monoclinic NbVAu in No. 8 was studied in r2SCAN, where its electronic density of states N(EF) with SO coupling equals 0.73 per eV per atom.